DFT results

Formula; Space group; Method; Remark; Result
alpha-Fe; -; DFT (PBEsol); -; "unit-cell volume (2 atoms) 21.97 Å³; volume per atom 10.99 Å³"
cubic perovskite BaTiO3; -; r2SCAN meta-GGA; -; "unit cell volume 63.90 Å³; number of atoms in the cell 5"
HfTa2S4Se2; P-3m1; rVV10; -; unit cell volume (9 atoms) 196.3 Å³
Ga5BAs6; P31m; MACE-MPA-0 (machine-learned potential); -; "unit-cell volume 264.3 Å³; number of formula units Z 1; volume per atom 22.02 Å³"
tetragonal Ag4Ir5; I4/mmm; r2SCAN meta-GGA; -; unit cell volume (Z = 2) 279.2 Å³
monoclinic ZnSe; Cm; PET-MAD-S 1.6 (machine-learned potential); -; "conventional cell volume 273.2 Å³; number of atoms in the cell 12"
cubic TiIr2Be; Fm-3m; r2SCAN meta-GGA; -; "cell volume V 207.4 Å³; number of formula units Z 4"
orthorhombic ordered In0.75Al0.25As0.5Sb0.5; Pmm2; DFT (PBEsol); -; "volume of the conventional unit cell 239.2 Å³; number of atoms in the cell 8"
Y6Cr2InN3; C2/m; DFT (PBEsol); not the ground state; "unit-cell volume 472.9 Å³; number of formula units Z 2"
tetragonal Sr2Pd4As3Pb; P-4m2; SOGGA; -; "unit-cell volume 203.1 Å³; number of formula units Z 1; volume per atom 20.31 Å³"
CsCdAs3O6; R3; DFT (PBEsol); -; "unit cell volume (hexagonal axes) 656.3 Å³; number of formula units Z 3"
rhombohedral VB3; R-3m; DFT (PBEsol); -; "unit cell volume (hexagonal axes) 184.3 Å³; number of atoms in the cell 24"